First-principles data

| formula | space group | method | result |
|---|---|---|---|
| SrFe$_{3}$Cr$_{9}$O$_{19}$ | P6$_{3}$/mmc, #194 | r2SCAN+U | Fe 3d electron count per atom (filled states) 5.7; mean energy of the filled iron 3d states measured from the valence band edge -6.81 eV; Cr 3d electron count per atom (filled states) 4.1; mean energy of the filled chromium 3d states measured from the valence band edge -2.99 eV; O 2p electron count per atom (filled states) 5.1; mean energy of the filled oxygen 2p states measured from the valence band edge -4.40 eV |
| Ba5V2O4S8 | Cmce | r2SCAN | S 3p electron count per atom (filled states) 4.8; mean energy of the filled sulfur 3p states measured from the valence band edge -2.33 eV |
| KU(PO$_{4}$)$_{2}$ | R-3, #148 | r2SCAN+U | P 3p electron count per atom (filled states) 1.1; mean energy of the filled phosphorus 3p states measured from the valence band edge -4.92 eV; O 2p electron count per atom (filled states) 4.8; mean energy of the filled oxygen 2p states measured from the valence band edge -2.79 eV |
| HoCo2Ge2 | #139 | r2SCAN | Ge 4p electron count per atom (filled states) 3.1; E$_{F}$-referenced center of mass of the occupied Ge 4p partial DOS -3.66 eV |
| K$_{2}$TaBr$_{6}$ | P2$_{1}$/c, #14 | r2SCAN+rVV10 | K 3p electron count per atom (filled states) 6.0; mean energy of the filled potassium 3p states measured from the valence band edge -14.26 eV; Ta 5d electron count per atom (filled states) 3.5; Br 4p electron count per atom (filled states) 5.4; mean energy of the filled bromine 4p states measured from the valence band edge -3.77 eV |
| Sr$_{4}$Ga(CN$_{2}$)N$_{3}$ | P2$_{1}$/c, #14 | r2SCAN | N 2p electron count per atom (filled states) 4.4; mean energy of the filled nitrogen 2p states measured from the valence band edge -2.55 eV |
| Ba$_{2}$Mo$_{3}$As$_{3}$ | P-6m2, #187 | r2SCAN | As 4p electron count per atom (filled states) 4.3; E$_{F}$-referenced center of mass of the occupied As 4p partial DOS -2.97 eV |
| MgMoF$_{5}$ | P2$_{1}$/c, #14 | r2SCAN+U | Mo 4d electron count per atom (filled states) 3.8; mean energy of the filled molybdenum 4d states measured from the valence band edge -2.57 eV; F 2p electron count per atom (filled states) 5.7; mean energy of the filled fluorine 2p states measured from the valence band edge -4.53 eV |
| CaAg$_{3}$In$_{2}$ | C2/m, #12 | r2SCAN | Ag 4d electron count per atom (filled states) 9.8; E$_{F}$-referenced center of mass of the occupied Ag 4d partial DOS -5.06 eV; In 5s electron count per atom (filled states) 1.4; E$_{F}$-referenced center of mass of the occupied In 5s partial DOS -5.66 eV; In 5p electron count per atom (filled states) 2.7; E$_{F}$-referenced center of mass of the occupied In 5p partial DOS -2.50 eV |
| Pa2Pt4BeSi3 | P-4m2 | r2SCAN | Pa 6d electron count per atom (filled states) 3.1; E$_{F}$-referenced center of mass of the occupied Pa 6d partial DOS -3.31 eV; Pa 5f electron count per atom (filled states) 1.6; E$_{F}$-referenced center of mass of the occupied Pa 5f partial DOS -1.37 eV; Pt 5d electron count per atom (filled states) 8.8; E$_{F}$-referenced center of mass of the occupied Pt 5d partial DOS -4.58 eV |
| Au$_{4}$GeBi | F-43m, #216 | r2SCAN | Bi 6s electron count per atom (filled states) 2.0; E$_{F}$-referenced center of mass of the occupied Bi 6s partial DOS -10.80 eV; Bi 6p electron count per atom (filled states) 3.1; E$_{F}$-referenced center of mass of the occupied Bi 6p partial DOS -3.23 eV |
| BaB$_{6}$ | Pm-3m, #221 | r2SCAN | Ba 5p electron count per atom (filled states) 5.9; E$_{F}$-referenced center of mass of the occupied Ba 5p partial DOS -12.29 eV; B 2p electron count per atom (filled states) 2.5; E$_{F}$-referenced center of mass of the occupied B 2p partial DOS -4.05 eV |